First-principles data

We ran r²SCAN+U on BaCo2(PO4)2 (space group P2_1/c) and found that its unit-cell volume is 374.9 Å³ and its number of formula units Z is 2. We ran SevenNet-l3i5 (machine-learned potential) on RuCo3Ni2Cu2 (space group P-1) and found that its unit cell volume is 92.01 Å³ and its number of formula units Z is 1. When CuTa2WS6 (space group Cc) is calculated with PBE, the unit cell volume (Z = 4) is 746.0 Å³. When Ir3Ge2 (space group Cmcm) is calculated with r2SCAN, the cell volume V (20 atoms) is 298.0 Å³. We ran r2SCAN on AgCuAl2Te4 (space group I-4) and found that its volume of the conventional unit cell is 464.1 Å³, its number of atoms in the cell is 16 and its volume per atom is 29.01 Å³. When rhombohedral BaTiO3 (space group R3m) is calculated with PET-OMAD-S (machine-learned potential), the conventional cell volume (hexagonal axes, Z = 3) is 191.7 Å³. When Li3Dy (space group Fm-3m) is calculated with MACE-MPA-0 (machine-learned potential), the cell volume V (Z = 4) is 380.8 Å³. When Y2Ni2CGe2 (space group C2/m) is calculated with PBEsol, the volume of the unit cell (14 atoms) is 221.3 Å³.